[DFT-r2SCAN] Nb2Ti3C5 (C2/m): cell volume = 212.2 Å³, number of formula units Z = 2
[DFT-r2SCAN] Pu2C3-type Y2C3: conventional cell volume = 560.2 Å³, number of atoms in the cell = 40, volume per atom = 14.00 Å³
[SevenNet-0+D3(BJ) (machine-learned potential)] barium calcium molybdenum oxide Ba2CaMoO6 (C2/m, #12): volume of the unit cell (20 atoms) = 300.5 Å³, volume per atom = 15.02 Å³
[PET-MAD-S 1.6 (machine-learned potential)] Hg3Pb3S2Se4 (P4mm, #99): cell volume V (12 atoms) = 312.9 Å³, volume per atom = 26.07 Å³
[DFT-HSE06] MgGeN2 (R-3m): volume of the unit cell (hexagonal axes, 12 atoms) = 111.9 Å³
[DFT-PBEsol] CoZrGeSi (Pm, #6): unit cell volume = 121.1 Å³, number of atoms in the cell = 8
[DFT-PBE] Mg-Pd-Al compound MgPdAl (Pnma, #62): cell volume V = 205.2 Å³, number of atoms in the cell = 12, volume per atom = 17.10 Å³
[DFT-r2SCAN] potassium indium selenide KInSe2 (R-3m, #166): cell volume V (hexagonal axes) = 328.2 Å³, number of formula units Z = 3
[r2SCAN+U+rVV10] CrSe2 (P-3m1): volume of the unit cell = 61.59 Å³, number of atoms in the cell = 3, volume per atom = 20.53 Å³
[r2SCAN+rVV10] Mn-Ni compound Mn3Ni (Pm-3m, #221) (remark: doubtful): conventional cell volume = 41.07 Å³, number of formula units Z = 1
[DFT-r2SCAN] nickel phosphide NiP (P63/mmc, #194): cell volume (4 atoms) = 49.24 Å³, volume per atom = 12.31 Å³
[DFT-r2SCAN] Al2PtNiCo2Mn2 (P-4m2, #115): conventional cell volume (Z = 1) = 100.1 Å³
[optPBE-vdW] BiYO2Te (P21/m, #11): cell volume V (Z = 2) = 218.6 Å³
[DFT (LDA)] MgYAuGa (F-43m): cell volume V (Z = 4) = 307.1 Å³
[DFT-r2SCAN] TlNbO8P2 (P21/c, #14): cell volume V = 732.5 Å³, number of atoms in the cell = 48
[r2SCAN+rVV10] CdPbMgO2ICl (Cm, #8): cell volume V (14 atoms) = 297.3 Å³